First-principles data

DFT (r2SCAN) predicts that TiV2Mo3B4 (Amm2) has a L* of 79, a redness (a*) of 1, a yellowness (b*) of 3 and a metric chroma C*ab of 3. DFT (r2SCAN) gives Ni4CuGe (C2/m) a L* of 80, a redness (a*) of 2, a yellowness (b*) of 4 and a metric chroma C*ab of 5. DFT (r2SCAN) gives ScHfIrAu (P4mm) a L* of 73, a redness (a*) of 4, a yellowness (b*) of 20 and a metric chroma C*ab of 21. r²SCAN+rVV10 gives Y₂ZrSb₃ (I4/mmm) a L* of 70, a redness (a*) of -1, a yellowness (b*) of -2 and a metric chroma C*ab of 2. DFT (r2SCAN) gives Ti₂V₂Zn (I4/mmm) a L* of 77, a redness (a*) of -1, a yellowness (b*) of 0.00 and a metric chroma C*ab of 1. DFT (r2SCAN) predicts that Mg₂Pd₂Ga₃ (C2/m) has a L* of 83, a redness (a*) of 1, a yellowness (b*) of 3 and a metric chroma C*ab of 3. DFT (r2SCAN) gives Pt₁₂Ga₃Sb (P4/mmm) a L* of 83, a redness (a*) of 0.00, a yellowness (b*) of 0.00 and a metric chroma C*ab of 0.00. DFT (r2SCAN) gives Sr2AuIn2 (Amm2) a L* of 73, a redness (a*) of 9, a yellowness (b*) of 2 and a metric chroma C*ab of 9. DFT (r2SCAN) predicts that rock-salt DyP has a L* of 65, a redness (a*) of 2, a yellowness (b*) of 1 and a metric chroma C*ab of 2. DFT (r2SCAN) gives Ca7Pt2Ag2 (Imm2) a L* of 84, a redness (a*) of 0.00, a yellowness (b*) of 19 and a metric chroma C*ab of 19. DFT (r2SCAN) predicts that Mg₄Rh₂PdAu (R3̄m) has a L* of 81, a redness (a*) of 1, a yellowness (b*) of 9 and a metric chroma C*ab of 9. DFT (r2SCAN) predicts that YTi₂Ge₂ (I4/mmm) has a L* of 75, a redness (a*) of -2, a yellowness (b*) of 4 and a metric chroma C*ab of 4. DFT (r2SCAN) predicts that TaCo₃ (I4/mmm) has a L* of 81, a redness (a*) of -1, a yellowness (b*) of -2 and a metric chroma C*ab of 2. DFT (r2SCAN) gives CaRhSb (Pnma) a L* of 65, a redness (a*) of 6, a yellowness (b*) of -3 and a metric chroma C*ab of 7. DFT (r2SCAN) predicts that Y6Cu2Al (Immm) has a L* of 78, a redness (a*) of 3, a yellowness (b*) of 4 and a metric chroma C*ab of 5. DFT (r2SCAN) gives NbFeCoAl (F4̄3m) a L* of 77, a redness (a*) of -1, a yellowness (b*) of -3 and a metric chroma C*ab of 3.